PET-MAD, by thermodynamic integration gives ordered Zr0.8Ti0.2N (space group I4/m, tetragonal) a melting temperature Tm calculated with a foundation potential of 3295 K, a melting enthalpy ΔHm from a foundation-model potential of 108.6 kJ/mol and a ΔV/V on melting (uMLIP) of 20.2 %.
PET-MAD, by thermodynamic integration predicts that ordered W0.875Mo0.125 (space group Im-3m, cubic) has a melting temperature Tm calculated with a foundation potential of 3148 K, a melting enthalpy ΔHm from a foundation-model potential of 56.3 kJ/mol and a ΔV/V on melting (uMLIP) of 6.0 %.